Calculations on a substitutionally disordered alloy of Cu2Cd0.875Zn0.125GeS4 [Pmn21] with r2SCAN meta-GGA yield a mixing energy of 1.5 meV/atom, an interaction parameter of 0.110 eV per shared site, a density of 4.59 g/cm³ and a volume above Vegard's law of 0.0 %.
With r2SCAN meta-GGA, we obtain for a random alloy of Au0.254Al0.746 [Fm-3m] a mixing energy of -134.9 meV/atom, an interaction parameter of -0.712 eV per shared site, a density of 7.21 g/cm³ and a volume above Vegard's law of -1.0 %.
Calculations on a substitutionally disordered alloy of Po0.371Pt0.629S2 [P-3m1] with r2SCAN+rVV10 yield a mixing energy of 67.6 meV/atom, an interaction parameter of 0.869 eV per shared site, a density of 6.69 g/cm³ and a volume above Vegard's law of 2.8 %.
With r2SCAN meta-GGA, we obtain for a substitutionally disordered alloy of Sr0.369Ca0.631O [Fm-3m] a mixing energy of 30.8 meV/atom, an interaction parameter of 0.264 eV per shared site, a density of 4.06 g/cm³ and a volume above Vegard's law of 0.5 %.
With r2SCAN meta-GGA, we obtain for a random alloy of YSi0.5Ga0.5 [Cmcm] a mixing energy of -15.6 meV/atom, an interaction parameter of -0.125 eV per shared site, a net spin moment of 0.00 μB/atom, a density of 5.02 g/cm³ and a volume above Vegard's law of -0.1 %.
Calculations on a random alloy of Y0.625Gd0.375TiO3 [Pnma] with r2SCAN+U yield a mixing energy of 0.6 meV/atom, an interaction parameter of 0.012 eV per shared site, a net spin moment of 0.32 μB/atom, a density of 5.97 g/cm³ and a volume above Vegard's law of 0.0 %.
Calculations on a substitutionally disordered alloy of Ag0.375Cu0.625AlS2 [I-42d] with r2SCAN meta-GGA yield a mixing energy of 13.0 meV/atom, an interaction parameter of 0.221 eV per shared site, a density of 3.67 g/cm³ and a volume above Vegard's law of -0.2 %.
Calculations on a substitutionally disordered alloy of ScAs0.767Sb0.233 [Fm-3m] with r2SCAN+rVV10 yield a mixing energy of 26.6 meV/atom, an interaction parameter of 0.298 eV per shared site, a density of 5.07 g/cm³ and a volume above Vegard's law of 0.2 %.